Simulation summary

| Crystal | Space group | Case | Method | Remark | Result |
|---|---|---|---|---|---|
| orthorhombic Fe5PdGa6 | Immm | (100) face | r2SCAN meta-GGA | - | surface energy 1.34 J/m2 |
| triclinic BaAg2NpBr8 | P-1 | - | r2SCAN+U | - | mean Bader charge (Ag) 0.50 e; mean Bader charge (Ba) 1.60 e; mean Bader charge (Np) 2.17 e; mean Bader charge (Br) -0.60 e |
| orthorhombic AgTa3O8 | Ibam | T = 600 K | r2SCAN meta-GGA | - | median free path (heat carriers) 1.0 nm; median speed (heat carriers) 2.5 km/s; median lifetime (heat carriers) 0.57 ps |
| monoclinic Sr4Cu2Al3 | C2/m | - | r2SCAN meta-GGA | metallic, and in good metals electrons carry most of the heat | bulk over shear modulus 1.83; longitudinal sound speed 3.71 km/s; transverse sound speed 2.09 km/s; mean sound speed 2.32 km/s; Debye temperature 227 K; minimum lattice thermal conductivity 0.47 W/(m K) |
| orthorhombic BaCaMg | Imma | - | r2SCAN meta-GGA | - | energy of formation -0.01 eV/atom |
| hexagonal lanthanum dialuminide | P6/mmm | - | r2SCAN meta-GGA | - | interband ε2 (0.5 eV) 14; interband ε2 (0.75 eV) 13; interband ε2 (1 eV) 17; interband ε2 (1.25 eV) 22; interband ε2 (1.5 eV) 18; interband ε2 (2 eV) 16 |
| monoclinic C6H8CdN10O4 | C2/c | (001) face, H termination above H, C, half a layer of N, O, CNH, C, 2 N and H, from the bulk band edges | HSE06 hybrid DFT | - | surface ionization energy 6.35 eV |
| tetragonal Rb3CeF8 | I4/mmm | - | r2SCAN meta-GGA | - | site moments (Ce) -0.04 μB; site moments (F) 0.13 μB |